First-principles data

1. β-Si3N4 (space group P63/m, #176), O replacing N adjacent to a N vacancy: HSE06 (remark: the host may rearrange around O_N–v_N(-3); the host may rearrange around O_N(-1)) binding energy of the complex (> 0 is attractive) for (O_N-V_N)′′′ from O_N′ + V_N′′ 1.00 eV
2. hexagonal La2O3 (space group P-3m1), Si on La's site next to Si on La's site: r2SCAN (remark: the host may rearrange around Si_La–Si_La(-2)) binding energy of the complex (> 0 is attractive) for (Si_La-Si_La)′′ from Si_La′ + Si_La′ 0.76 eV
3. c-BN, Be replacing B adjacent to C replacing N: PBE0 binding energy of the complex (> 0 is attractive) for (Be_B-C_N)^× from Be_B′ + C_N^• 1.55 eV, binding energy of the complex (> 0 is attractive) for (Be_B-C_N)′ from Be_B′ + C_N^× 0.42 eV, binding energy of the complex (> 0 is attractive) for (Be_B-C_N)′′ from Be_B′ + C_N′ -1.86 eV
4. wurtzite GaN (space group P63mc, #186), Ca replacing Ga adjacent to Sc replacing Ga: HSE06 binding energy of the complex (> 0 is attractive) for (Ca_Ga-Sc_Ga)^• from Ca_Ga^• + Sc_Ga^× 0.04 eV, binding energy of the complex (> 0 is attractive) for (Ca_Ga-Sc_Ga)^× from Ca_Ga^× + Sc_Ga^× 0.01 eV, binding energy of the complex (> 0 is attractive) for (Ca_Ga-Sc_Ga)′ from Ca_Ga′ + Sc_Ga^× 0.02 eV
5. alpha-Al2O3 (space group R-3c), Y on Al's site next to interstitial O: HSE06 (remark: Y_Al–O_i(-2) is lower with its parts further apart) binding energy of the complex (> 0 is attractive) for EF at the CBM 0.87 eV
6. rutile SnO2 (space group P42/mnm, #136), Sb replacing Sn adjacent to a Sn vacancy: PBE0 (remark: the host may rearrange around Sb_Sn–v_Sn(0); Sb_Sn–v_Sn can rearrange into a lower defect; the host may rearrange around v_Sn(-1); v_Sn can rearrange into a lower defect) binding energy of the complex (> 0 is attractive) for (Sb_Sn-V_Sn)^× from Sb_Sn^• + V_Sn′ 1.12 eV
7. m-ZrO2, Ca replacing Zr adjacent to Cl replacing O: r2SCAN binding energy of the complex (> 0 is attractive) for (Ca_Zr-Cl_O)′ from Ca_Zr′′ + Cl_O^• 0.94 eV
8. beta-Ga2O3, Al replacing Ga adjacent to Zr replacing Ga: HSE06 binding energy of the complex (> 0 is attractive) for Fermi level at the host's own trapped hole's level 0.03 eV, binding energy of the complex (> 0 is attractive) for EF at midgap 0.03 eV, binding energy of the complex (> 0 is attractive) for EF at the CBM 0.03 eV, binding energy of the complex (> 0 is attractive) for neutral defects 0.03 eV
9. zinc-blende GaAs (space group F-43m), B on Ga's site next to Zn on Ga's site: HSE06 binding energy of the complex (> 0 is attractive) for (B_Ga-Zn_Ga)′ from B_Ga^× + Zn_Ga′ 0.03 eV
10. rutile GeO2, Sb replacing Ge adjacent to a Ge vacancy: r2SCAN (remark: the host may rearrange around Sb_Ge–v_Ge(0); the host may rearrange around v_Ge(-1); v_Ge can rearrange into a lower defect) binding energy of the complex (> 0 is attractive) for (Sb_Ge-V_Ge)^× from Sb_Ge^• + V_Ge′ 1.05 eV
11. diamond (C), Al on a lattice site adjacent to Sn on a lattice site: HSE06 binding energy of the complex (> 0 is attractive) for EF at the VBM 3.96 eV, binding energy of the complex (> 0 is attractive) for EF at midgap -0.37 eV, binding energy of the complex (> 0 is attractive) for EF at the CBM -1.91 eV, binding energy of the complex (> 0 is attractive) for neutral defects 0.75 eV
12. α-quartz SiO2 (space group P3221, #154), C replacing O adjacent to Zr replacing Si: r2SCAN (remark: C_O–Zr_Si(-2) has rearranged away from the named sites) binding energy of the complex (> 0 is attractive) for (C_O-Zr_Si)′′ from C_O′′ + Zr_Si^× 1.25 eV
13. bixbyite In2O3 (space group Ia-3), Ga on In's site next to a vacancy of In: HSE06 (remark: Ga_In–v_In(+2) can rearrange into a lower defect; the host may rearrange around Ga_In–v_In(+2); v_In(+2) can rearrange into a lower defect; the host may rearrange around v_In(+2)) binding energy of the complex (> 0 is attractive) for Fermi level at the host's own trapped hole's level 0.28 eV
14. 4H-SiC, vanadium replacing Si adjacent to a Si vacancy: HSE06 (remark: V_Si–v_Si(0) can rearrange into a lower defect; V_Si–v_Si can rearrange into a lower defect; v_Si can rearrange into a lower defect) binding energy of the complex (> 0 is attractive) for neutral defects 0.99 eV
15. CaF2 (space group Fm-3m, #225), O replacing F adjacent to O replacing F: PBE0 (remark: the host may rearrange around O_F(+1)) binding energy of the complex (> 0 is attractive) for (O_F-O_F)^•• from O_F^• + O_F^• 3.87 eV, binding energy of the complex (> 0 is attractive) for (O_F-O_F)^• from O_F^× + O_F^• 3.74 eV
16. zincite (ZnO), Si replacing Zn adjacent to Si replacing Zn: HSE06 (remark: Si_Zn–Si_Zn(+4) may not be converged) binding energy of the complex (> 0 is attractive) for (Si_Zn-Si_Zn)^•••• from Si_Zn^•• + Si_Zn^•• -2.23 eV
17. ferroelectric orthorhombic HfO2, La replacing Hf adjacent to La replacing Hf: PBE0 (remark: the host may rearrange around La_Hf–La_Hf(+2); the host may rearrange around La_Hf(+1)) binding energy of the complex (> 0 is attractive) for (La_Hf-La_Hf)^•• from La_Hf^• + La_Hf^• 0.42 eV
18. InGaZnO4 (space group P2/m, #10), Al replacing Ga adjacent to Hf replacing In, an ordered alloy: r2SCAN binding energy of the complex (> 0 is attractive) for (Al_Ga-Hf_In)^• from Al_Ga^× + Hf_In^• 0.06 eV
19. rhombohedral LaAlO3, Ca replacing La adjacent to N replacing O: HSE06 binding energy of the complex (> 0 is attractive) for (Ca_La-N_O)^•••• from Ca_La^× + N_O^•••• 2.17 eV, binding energy of the complex (> 0 is attractive) for (Ca_La-N_O)^••• from Ca_La′ + N_O^•••• 1.85 eV, binding energy of the complex (> 0 is attractive) for (Ca_La-N_O)^•• from Ca_La′ + N_O^••• 0.94 eV, binding energy of the complex (> 0 is attractive) for (Ca_La-N_O)′ from Ca_La′ + N_O^× 0.03 eV, binding energy of the complex (> 0 is attractive) for (Ca_La-N_O)′′ from Ca_La′ + N_O′ -0.21 eV
20. zircon-type HfSiO4, Ti replacing Hf adjacent to a H interstitial: PBE0 binding energy of the complex (> 0 is attractive) for (Ti_Hf-H_i)^• from Ti_Hf^× + H_i^• 0.25 eV, binding energy of the complex (> 0 is attractive) for (Ti_Hf-H_i)^× from Ti_Hf′ + H_i^• 0.71 eV, binding energy of the complex (> 0 is attractive) for (Ti_Hf-H_i)′′ from Ti_Hf′ + H_i′ -0.29 eV, binding energy of the complex (> 0 is attractive) for (Ti_Hf-H_i)′′′ from Ti_Hf′′ + H_i′ -0.46 eV
21. 2H-WS2 (space group P63/mmc, #194), N replacing S adjacent to Re replacing W: HSE06 (remark: the donor level of Re_W is probably too deep) binding energy of the complex (> 0 is attractive) for EF at midgap 0.48 eV, binding energy of the complex (> 0 is attractive) for neutral defects 1.33 eV
22. wurtzite AlN (space group P63mc, #186), C replacing N adjacent to C replacing N: r2SCAN binding energy of the complex (> 0 is attractive) for (C_N-C_N)^•• from C_N^• + C_N^• 1.62 eV, binding energy of the complex (> 0 is attractive) for (C_N-C_N)^× from C_N^× + C_N^× 0.51 eV, binding energy of the complex (> 0 is attractive) for (C_N-C_N)′ from C_N′ + C_N^× 0.51 eV, binding energy of the complex (> 0 is attractive) for (C_N-C_N)′′ from C_N′ + C_N′ -0.57 eV
23. cubic BAs (space group F-43m), Si on B's site next to Si on B's site: r2SCAN binding energy of the complex (> 0 is attractive) for (Si_B-Si_B)^•• from Si_B^• + Si_B^• -0.46 eV
24. zinc-blende GaP, Ga vacancy adjacent to a P vacancy: r2SCAN (remark: the host may rearrange around v_Ga–v_P(-4); v_Ga can rearrange into a lower defect; v_P can rearrange into a lower defect) binding energy of the complex (> 0 is attractive) for (V_Ga-V_P)′′′′ from V_Ga′′′ + V_P′ 0.54 eV
25. sinoite (Si2N2O), Al replacing Si adjacent to C replacing N: HSE06 (remark: the host may rearrange around Al_Si–C_N(+2)) binding energy of the complex (> 0 is attractive) for EF at the VBM 1.85 eV
26. HfZrO4 (space group Pc, #7), Hf vacancy adjacent to a H interstitial, an ordered alloy: HSE06 (remark: the host may rearrange around v_Hf–H_i(0); v_Hf(0) can rearrange into a lower defect; the host may rearrange around v_Hf(0); v_Hf can rearrange into a lower defect) binding energy of the complex (> 0 is attractive) for neutral defects 5.18 eV
27. diamond cubic Si, Au on a lattice site adjacent to Se on a lattice site: HSE06 binding energy of the complex (> 0 is attractive) for (Au_Si-Se_Si)^•• from Au_Si^× + Se_Si^•• 1.10 eV, binding energy of the complex (> 0 is attractive) for (Au_Si-Se_Si)^• from Au_Si^× + Se_Si^• 1.63 eV, binding energy of the complex (> 0 is attractive) for (Au_Si-Se_Si)^× from Au_Si′ + Se_Si^• 1.78 eV, binding energy of the complex (> 0 is attractive) for (Au_Si-Se_Si)′ from Au_Si′ + Se_Si^× 1.72 eV
28. ZnTe (space group F-43m), Cl on Te's site next to interstitial H: HSE06 binding energy of the complex (> 0 is attractive) for EF at the VBM -0.28 eV, binding energy of the complex (> 0 is attractive) for EF at midgap 1.16 eV, binding energy of the complex (> 0 is attractive) for neutral defects 2.76 eV
29. zinc-blende InP (space group F-43m, #216), O replacing P adjacent to a P antisite on the In site: r2SCAN binding energy of the complex (> 0 is attractive) for (O_P-P_In)^••• from O_P^• + P_In^•• 0.04 eV, binding energy of the complex (> 0 is attractive) for (O_P-P_In)^• from O_P^• + P_In^× 1.88 eV